We ran GFN1-xTB (tight binding) on wolfram (Im-3m) (under biaxial strain of -3% in the (001) plane) and found that its E_strain is 41.70 meV per atom and its average in-plane normal stress (+ tensile, − compressive) is -13.09 GPa.
When AlBN2 (Cm) (+1% biaxial (001) strain at constant perpendicular cell length) is calculated with rev-vdW-DF2, the E_strain is 2.925 meV per atom and the average in-plane normal stress (+ tensile, − compressive) is 5.199 GPa.
We ran Stillinger-Weber (force field) on zincblende cadmium monosulfide (+2.4% biaxial (001) strain at constant perpendicular cell length) and found that its E_strain is 12.49 meV per atom and its average in-plane normal stress (+ tensile, − compressive) is 3.215 GPa.
We ran r2SCAN meta-GGA on hexagonal diamond elemental silicon (under biaxial strain of +3% in the (10-10) plane) and found that its E_strain is 24.59 meV per atom and its average in-plane normal stress (+ tensile, − compressive) is 6.235 GPa.
We ran DFT (PBEsol) on ringwoodite (dimagnesium silicate) (+2.4% [001] uniaxial strain) and found that its E_strain is 4.156 meV per atom and its σ (uniaxial, tension positive) is 6.044 GPa.
When Ge3Si (P-4m2) (+1.5% [001] uniaxial strain) is calculated with SevenNet-l3i5 (machine-learned potential), the E_strain is 1.200 meV per atom and the σ (uniaxial, tension positive) is 1.134 GPa.
We ran SevenNet-l3i5 (machine-learned potential) on GeSiC2 (R3m) (under biaxial strain of -3.6% in the (11-20) plane) and found that its E_strain is 34.51 meV per atom and its average in-plane normal stress (+ tensile, − compressive) is -13.43 GPa.
When NaAgClBr (R3m) (+2% biaxial strain in the (0001) plane) is calculated with PBE+D3, the E_strain is 2.006 meV per atom and the average in-plane normal stress (+ tensile, − compressive) is 0.657 GPa.